Formula & Symmetry & Case & measured & Method & Remark & Result \\
\hline
1T'-tantalum(IV) telluride & - & - & - & r2SCAN+rVV10 & - & second-order elastic constant C46 16.8 GPa \\
monoclinic CuO12V5 & C2 & - & - & DFT-HSE06 & - & largest magnitude of the magnetisation integrated over one V-centred atomic sphere 1.47 Bohr magnetons \\
MgRhGe2 & Cmcm & - & - & DFT-r2SCAN & metallic, and in good metals electrons carry most of the heat & B/G ratio 2.16; P-wave velocity VP 5.05 km/s; transverse elastic wave velocity vt 2.70 km/s; Debye-averaged speed of sound 3.02 km/s; Debye temperature 353 K; lower limit of lattice thermal conductivity 0.90 W/m·K \\
rhombohedral Bi2MgTe4 & R-3m & - & - & r2SCAN+rVV10 and r2SCAN & - & electron polaron coupling constant α 0.664; electron polaron stabilization energy 12 meV; electron polaron effective mass 0.29 m_0; hole–LO-phonon Fröhlich coupling αh 1.06; E_bind of the hole polaron 19 meV; polaron effective mass mp* (holes) 0.81 m_0 \\
orthorhombic CuSe3TlZr & Cmcm & - & - & DFT-HSE06 & - & calculated energy band gap 1.1 eV \\
orthorhombic GeTe (germanium monotelluride) & Cmcm & - & GeTe (R3m): optical gap = 0.8 eV (crystalline, approximate absorption edge, probably Burstein-shifted above the true gap) & HISS+SOC & - & calculated energy band gap 0.0 eV \\
orthorhombic CaLaNi10 & Pmmm & - & - & DFT-r2SCAN & - & N(EF) 0.73 per eV per atom \\
trigonal Hf10Sn7 & P-31m & - & - & DFT-r2SCAN & - & DOS(EF) (with SOC) 0.52 per eV per atom \\
hexagonal NiRh2Ti & P6_3/mmc & (10-11) face & - & DFT-r2SCAN & - & surface formation energy 2.4 J/m² \\
tetragonal AlAuCu2S4 & I-42m & - & - & DFT-r2SCAN & - & total spin mag. moment incl. SO coupling 0.00 μB per formula unit \\
orthorhombic Bi2Co2NbSc & Pmn2_1 & hole carriers & - & HSE06 + SOC & - & (PF/τ)_max (600 K, abs(S) ≥ 100 μV/K) 17 ×10¹⁰ W/(m K² s) \\
tetragonal BaCuPdSb2 & P4/nmm & - & - & DFT-r2SCAN & - & cell parameter a 4.714 Å; c-axis length 10.88 Å \\